Computed values

r2SCAN+rVV10 gives a-Si24.1B14.8O42.8N18.3 (remark: a learned potential made the glass; the cells have voids) a harmonic heat capacity at 100 K of 0.243 J/g·K, a harmonic heat capacity at 150 K of 0.398 J/g·K, a harmonic heat capacity at 200 K of 0.536 J/g·K, a harmonic heat capacity at 250 K of 0.657 J/g·K, a harmonic heat capacity at 300 K of 0.762 J/g·K and a harmonic heat capacity at 400 K of 0.928 J/g·K.
DFT-PBEsol gives trigonal Pb2Cu2ScCa (P-3m1, #164) a lowest optical phonon frequency at Γ (imaginary shown as negative) of 59.26 1/cm.
SevenNet-l3i5 (machine-learned potential) gives tetragonal Sn8Cu2AuNi (I4/mmm, #139) a volume per atom of 23.4 A^3/atom.
DFT (r2SCAN) predicts that orthorhombic Ga2Ru (Fddd, #70) has a mh* (∥ a) of 0.13 m_e, an effective hole mass along the crystallographic c axis of 0.27 m_e and a hole effective mass along b of 0.30 m_e.
DFT (r2SCAN) gives cubic GaPdRhNi (F-43m, #216) a volume per atom of 13.2 A^3/atom.
DFT (r2SCAN) gives ScHfSb (P4/nmm) a modulus of elasticity in shear of 41.1 GPa, a Young's modulus of 108 GPa, a Poisson ratio of 0.31, a density ρ of 8.37 g/cm³, a bulk modulus B of 92.7 GPa and a universal anisotropy index A^U of 0.88.
DFT (r2SCAN) predicts that the Mössbauer hyperfine parameters of 119Sn in monoclinic Sn13Zr20 (P2/m, #10) has a ⟨δ⟩ relative to CaSnO3 or SnO2 of 1.70 mm/s.
DFT (r2SCAN) gives trigonal Al3InP3As (P3m1, #156) a Hill shear modulus of 43.94 GPa, a polycrystalline Young's modulus (Hill) of 111.6 GPa, an elastic stiffness constant C11 of 144.5 GPa, an elastic stiffness constant C12 of 55.05 GPa and an elastic stiffness constant C13 of 39.52 GPa.